Crystal & Space group & Functional & Result & experiment \\
\hline
vanadium(III) fluoride & I4_1/a & r²SCAN+U shifted to the HSE06 gap & refractive index n (λ → ∞) 1.47; electronic dielectric constant 2.16; index of refraction at 589 nm 1.50; Vd 15; direct absorption edge (α = 1 μm⁻¹) 3.31 eV; computed E_onset − Eg 0.31 eV & VF3 (R-3c): refractive index 1.544 (at 589 nm, along c) \\
PtO(SeO4) & P212121 & r²SCAN+rVV10 & calculated density 6.23 g/cm³; E_hull (compound itself excluded from the hull) 103 meV atom⁻¹; cohesive energy 3.83 eV/atom & - \\